silicon oxide phosphate (Si₅O(PO₄)₆) (R-3) | DFT (r2SCAN) | specific heat at 300 K 0.716 J/(g K)
2H-molybdenum diselenide (P6₃/mmc) | r2SCAN+rVV10 | specific heat at 300 K 0.270 J/(g K)
molybdenum sulfide selenide (MoSeS) (P-3m1) | r2SCAN+rVV10 | specific heat at 300 K 0.318 J/(g K)
Bi₆WO₁₂ (R-3) | r2SCAN+rVV10 | specific heat at 300 K 0.246 J/(g K)
ordered Mg₀.₇₅Zn₀.₂₅O (Cm) | DFT (r2SCAN) | specific heat at 300 K 0.739 J/(g K)
rocksalt chromium nitride (Fm-3m) | DFT (r2SCAN) | specific heat at 300 K 0.552 J/(g K)
Gd₂TiO₅ (Pnma) | DFT (r2SCAN) | specific heat at 300 K 0.358 J/(g K)
farringtonite Mg3(PO4)2 (P21/c) | DFT (r2SCAN) | specific heat at 300 K 0.804 J/(g K)